Simulation summary

formula; space group; system; theory; remark; result
NaBH4; P4_2/nmc; sodium vacancy; r²SCAN with HSE06 band edges; -; "(+/-) thermodynamic transition level above the valence band edge 2.70 eV; (+/-) thermodynamic transition level below the conduction band edge 4.92 eV"
Cu2GaAlSe2S2; C2; nitrogen incorporated on the selenium sublattice; DD-RSH-CAM; further charges may be stable; "(0/-) thermodynamic transition level above the valence band edge 1.19 eV; (0/-) thermodynamic transition level below the conduction band edge 1.64 eV"
Sb2F7; P2_1/m; chlorine incorporated on the fluorine sublattice, Wyckoff 4f, x = 0.09, y = 0.01, z = 0.78; r²SCAN+rVV10 with HSE06 band edges; further charges may be stable; "(2+/0) thermodynamic transition level above the valence band edge 1.53 eV; (2+/0) thermodynamic transition level below the conduction band edge 3.82 eV"
zincblende MgSe; -; magnesium vacancy; DFT-HSE06; -; "(0/-) thermodynamic transition level above the valence band edge 1.36 eV; (0/-) thermodynamic transition level below the conduction band edge 2.30 eV; (-/2-) thermodynamic transition level above the valence band edge 1.72 eV; (-/2-) thermodynamic transition level below the conduction band edge 1.95 eV"
anatase (TiO2); -; defect pair of the hydrogen interstitial and the oxygen vacancy; DFT-HSE06; the atom fills the vacancy; "(3+/+) thermodynamic transition level above the valence band edge 3.17 eV; (3+/+) thermodynamic transition level below the conduction band edge 0.48 eV"
calcium gallium selenide (CaGa2Se4); I422; selenium vacancy; DD-RSH-CAM; further charges may be stable; "(2+/0) thermodynamic transition level above the valence band edge 1.31 eV; (2+/0) thermodynamic transition level below the conduction band edge 1.81 eV; (0/2-) thermodynamic transition level above the valence band edge 2.54 eV; (0/2-) thermodynamic transition level below the conduction band edge 0.58 eV"
Cu2CdGeTeS3; Cm; Mg on Cu's site; r²SCAN with HSE06 band edges; -; "(+/0) thermodynamic transition level above the valence band edge 1.19 eV; (+/0) thermodynamic transition level below the conduction band edge 0.01 eV"
beta-Si3N4; P6_3/m; defect pair of titanium incorporated on the silicon sublattice and antisite silicon on the nitrogen sublattice; PBE0; "some electrons of Si_N–Ti_Si(-3) may be the host's own; some electrons of Si_N–Ti_Si(-4) may be the host's own; Si_N–Ti_Si(-4) may not be converged"; (3-/4-) thermodynamic transition level above the valence band edge 5.92 eV